Formula  Space group  Functional  Result
CoV3O8  Iba2, No. 45  r2SCAN+U  unit cell volume 1185 Å³; number of atoms in the cell 96; volume per atom 12.34 Å³
scandium antimonide  P63/mmc, No. 194  PET-OMat-S (machine-learned potential)  unit cell volume 104.8 Å³; number of formula units Z 2
zinc-blende magnesium telluride  -  PET-OMat-S (machine-learned potential)  cell volume V (8 atoms) 276.3 Å³
Pb2Hg2ZnS5  I-4m2  MACE-MPA-0 (machine-learned potential)  conventional cell volume (20 atoms) 573.9 Å³
NaC2S2  C2/m  AM05  volume of the conventional unit cell (Z = 4) 459.9 Å³; volume per atom 23.00 Å³
Ga2AlN3  Imm2  PBEsol  unit cell volume (12 atoms) 132.7 Å³
ZrAgZn2  Fm-3m, No. 225  LDA  unit-cell volume (Z = 4) 247.2 Å³; volume per atom 15.45 Å³
Sr2RuHfO6  I4/m, No. 87  PBE  volume of the conventional unit cell 262.8 Å³; number of formula units Z 2; volume per atom 13.14 Å³